First-principles data

Calculations on NiPdAu2Sn8 in I4/mmm, No. 139 with PBEsol yield a volume of the unit cell (Z = 2) of 550.6 Å³ and a volume per atom of 22.94 Å³.